| Compound | Symmetry | Functional | Result |
|---|---|---|---|
| Cd2La3Zn | P4/mmm | PET-MAD-S 1.6 (machine-learned potential) | unit cell volume 172.2 Å³; number of formula units Z 1; volume per atom 28.71 Å³ |
| IrNaO6Rb2 | Fm-3m | r2SCAN meta-GGA | unit cell volume 599.6 Å³; number of formula units Z 4 |
| CoGeTe2 | C2/m | RPBE | unit cell volume 184.1 Å³; number of formula units Z 2 |
| Bi2MoO6 | Cmce | r²SCAN+rVV10 | unit cell volume 473.8 Å³; number of atoms in the cell 36 |
| RbTlSnTeS2 | Pnma | optB86b-vdW | unit cell volume 790.8 Å³; number of formula units Z 4 |
| CrSe6Ti2 | C2/m | r²SCAN+rVV10 | unit cell volume 396.7 Å³; number of atoms in the cell 18 |
| Co2MnPb2Ru | P-3m1 | PET-OMat-S (machine-learned potential) | unit cell volume 95.10 Å³; number of atoms in the cell 6 |
| Ge2PdPt3Si2 | Pm | DFT-LDA | unit cell volume 122.2 Å³; number of atoms in the cell 8; volume per atom 15.27 Å³ |